Q: What does r2SCAN+U+rVV10 give for sodium chromium chloride (Na<sub>2</sub>Cr<sub>3</sub>Cl<sub>8</sub>) (C2/m)?
A: The VB1–VB2 splitting in the spin channel of the VBM is 0.00 eV.